Q: What does r2SCAN+rVV10 give for amorphous In59Al32Zn9 oxide (remark: a learned potential made the glass)?
A: The density is 5.69 g cm⁻³.

Task: estimate the r2SCAN+U result for Zn2Co3O8 [P-1].
Answer: nearest-neighbour Co–O distance 1.78 Å and nearest-neighbour Zn–O distance 1.93 Å

Q: What does r2SCAN+U give for PbRhPuO<sub>6</sub> [No. 163]?
A: The average QTAIM atomic volume of Pb is 21.8 Å^3, the average QTAIM atomic volume of Rh is 11.5 Å^3, the average QTAIM atomic volume of Pu is 13.4 Å^3 and the average QTAIM atomic volume of O is 14.2 Å^3.

Task: estimate the r2SCAN meta-GGA result for Sr<sub>3</sub>YAl<sub>8</sub> [No. 160].
Answer: N_4d(E<sub>F</sub>) of Sr in states/(eV·Sr atom) 0.41, N_4d(E<sub>F</sub>) of Y in states/(eV·Y atom) 0.71 and N_3p(E<sub>F</sub>) of Al in states/(eV·Al atom) 0.29

Q: What does SevenNet-0 (machine-learned potential) give for GaAl<sub>3</sub>N<sub>3</sub>As [No. 8] (at 2 GPa) (remark: without LO-TO splitting)?
A: The highest Γ-point phonon frequency is 594 cm⁻¹.

Task: estimate the r2SCAN meta-GGA result for CdSbS<sub>2</sub>Br [No. 12].
Answer: electron band mass 0.45 m_0

Task: estimate the DFT-LDA result for Al4HfZrN4 [P2/m].
Answer: density of electronic states g(E) within roughly 0.4 eV on either side of the Fermi level 0.263 states/eV per atom

Task: estimate the r2SCAN with spin–orbit coupling result for ZnAs2 [P21/c] (remark: The undoped crystal's own electrons and holes change the coefficient by 10 μV/K or more up to 10¹⁸ per cm³ at 600 K and up to 10¹⁹ at 900 K, and the second set's often at heavier doping and lower temperature too. Those values hang on the gap, and on giving electrons and holes the same relaxation time. r2SCAN usually makes a gap too narrow. HSE06 gives these bands a gap of 0.91 eV).
Answer: intrinsic thermopower at 300 K -206 μV/K, intrinsic thermopower at 600 K -90 μV/K and intrinsic thermopower at 900 K -56 μV/K

Task: estimate the r2SCAN meta-GGA result for Ba2Au6SiGe [P4mm].
Answer: density of electronic states g(E) within roughly 0.4 eV on either side of the Fermi level 0.399 states/eV per atom and mixing enthalpy with respect to P4/nmm BaAu<sub>3</sub>Ge and P4/nmm BaAu<sub>3</sub>Si -1.849 meV/atom

Q: What does r2SCAN meta-GGA give for the 99Ru Mössbauer effect in Ce<sub>4</sub>RuPt<sub>3</sub> [No. 25]?
A: The Ru isomer shift δ (vs. Ru metal) is -0.17 mm/s, the nuclear quadrupole coupling constant of ruthenium is 0.72 mm/s, the EFG tensor eigenvalue V<sub>zz</sub> for Ru is 9.32 ×10²¹ V/m² and the EFG asymmetry parameter η at the Ru site is 0.81.

Task: estimate the r2SCAN meta-GGA result for a (111)-oriented half-Heusler TiCoSb surface [No. 216] (terminated by Sb over Co, from the bulk band edges).
Answer: surface ionization energy 5.04 eV

Task: estimate the r2SCAN meta-GGA result for TiPd<sub>2</sub>Zn [No. 139] (remark: doubtful: the average over energy may be far from the value at the Fermi level itself, and can even change the other way).
Answer: density of electronic states g(E) within roughly 0.4 eV on either side of the Fermi level 0.721 states/eV per atom